Simulation summary

Crystal; Symmetry; System; Functional; Remark; Result; lab value
Pd6InSb; P4/mmm; -; r2SCAN meta-GGA; -; "states at the Fermi level per eV per atom of its element (Pd 4d) 0.14; states at the Fermi level per eV per atom of its element (In 5s) 0.093; states at the Fermi level per eV per atom of its element (In 5p) 0.061; states at the Fermi level per eV per atom of its element (Sb 5s) 0.004; states at the Fermi level per eV per atom of its element (Sb 5p) 0.14"; -
ordered PbBe₂S₁.₅Se₁.₅; P3m1; -; GGA-PBEsol; -; lowest optical phonon at the zone centre (negative if imaginary) -31.79 cm⁻¹; -
AsLa₄Sn₂; I4̄2d; -; r2SCAN meta-GGA; -; "mean Bader basin volume (La) 25.9 Å³; mean Bader basin volume (Sn) 42.6 Å³; mean Bader basin volume (As) 36.2 Å³"; -
Bi₂CaO₄; C2/m; point defect Oᵢ; r²SCAN with HSE06 band edges; -; "transition level above valence band (+2/0) 0.74 eV; transition level below conduction band (+2/0) 2.17 eV; transition level above valence band (0/-1) 1.38 eV; transition level below conduction band (0/-1) 1.53 eV; transition level above valence band (-1/-2) 1.50 eV; transition level below conduction band (-1/-2) 1.42 eV"; -
6H-SiC(0001) covered by TiSi₂; -; -; r2SCAN meta-GGA; -; interface energy 2.20 J/m²; -
TiCoPtGa; F-43m; -; HSE06 hybrid DFT; -; theoretical band gap 0.0 eV; -
HfO₄Rb₄; I4̄2m; -; evGW@r²SCAN; -; theoretical band gap 4.8 eV; -
BaIn₄Pd; Cmcm; -; r2SCAN meta-GGA; -; "plasma frequency 4.54 eV; rms Fermi velocity 7.31 ×10⁵ m/s; resistivity times mean free path 18.6 ×10⁻¹⁶ Ω m²; lowest plasma frequency 3.57 eV; highest plasma frequency 5.63 eV; resistivity times mean free path along best axis 12.3 ×10⁻¹⁶ Ω m²"; -
Rh6AuGa5; Cmmm; -; r2SCAN meta-GGA; -; "absorption of a small sphere in water (400 to 700 nm) 14 μm²/μm³; absorption of a small sphere in water (700 to 1350 nm) 5.5 μm²/μm³"; -
film of ZrO₂(100) (P4₂/nmc) on CdTe(110) (F4̄3m); -; -; r²SCAN+rVV10; -; "work of separation 0.682 J/m²; shortest distance across 2.23 Å; interface dipole -0.989 eV"; -
Cu₃NaS₂; R3̄m; -; optB88-vdW; -; volume 17 Å³/atom; -
FeIO₆Pb; P312; -; r2SCAN meta-GGA; -; "bulk over shear modulus 2.40; longitudinal sound speed 4.95 km/s; transverse sound speed 2.56 km/s; mean sound speed 2.87 km/s; Debye temperature 353 K; minimum lattice thermal conductivity 0.96 W/(m K)"; -
Ba2SrTi3O9; Cmm2; -; r2SCAN meta-GGA; -; volume 13 Å³/atom; -
AcO₂SY; P4mm; -; r²SCAN with spin–orbit coupling; -; "valence spin splitting 0.00 meV; conduction spin splitting 3 meV; conduction spin splitting coefficient α 0.11 eV Å"; -
glassy indium-germanium-selenium (9 at.% In, 38 at.% Ge and 53 at.% Se); -; -; r²SCAN+rVV10; a learned potential made the glass; "harmonic heat capacity (100 K) 0.225 J/(g K); harmonic heat capacity (150 K) 0.265 J/(g K); harmonic heat capacity (200 K) 0.284 J/(g K); harmonic heat capacity (250 K) 0.293 J/(g K); harmonic heat capacity (300 K) 0.299 J/(g K); harmonic heat capacity (400 K) 0.305 J/(g K)"; -
glassy germanium-antimony-selenium-sulfur (14 at.% Ge, 20 at.% Sb, 50 at.% Se and 16 at.% S); -; -; r²SCAN+rVV10; a learned potential made the glass; density 4.42 g/cm³; -
NbO₂; P2₁/c; -; r2SCAN meta-GGA; -; "mean phonon frequency 371 cm-1; Debye temperature of the mean phonon frequency 712 K; widest phonon gap 0 cm-1; zero point energy 69.0 meV/atom; isochoric specific heat at 298 K 0.453 J/(g K)"; NbO2 (tetragonal, I41/a): Debye temperature = 594.8 K (296 K, from elastic constants, Hill average of measured single-crystal constants)
Ca₇IrN₆; Ibam; -; r2SCAN meta-GGA; -; Curie Weiss temperature -366 K; -
delafossite CuGaO2; R-3m; temperature: 300; r2SCAN meta-GGA; -; lattice thermal conductivity along c at 300 K by the Boltzmann equation in r2SCAN 42.15 W/(m K); -
BLaMn₂Si₂; P4/mmm; -; r2SCAN meta-GGA; -; "lattice constant a 3.992 Å; lattice constant c 5.505 Å"; -
TaMoS4; Cm; -; r²SCAN+rVV10; -; magnetic moment 0.0 μB/atom; -
Ba₂IrMgO₆; Fm3̄m; -; r2SCAN meta-GGA; without LO-TO splitting; highest zone-center phonon 744 cm-1; -
BCYZn; P4/nmm; -; r2SCAN meta-GGA; -; resistivity at 300 K 23 μΩ cm; -
F₈H₁₁N; P2₁/c; -; r²SCAN+rVV10; -; "field gradient Vzz (N) 0.22 ×10²¹ V/m²; field gradient's asymmetry (N) 0.39; quadrupole coupling size (N) 0.107 MHz; highest NQR line (N) 0.091 MHz"; -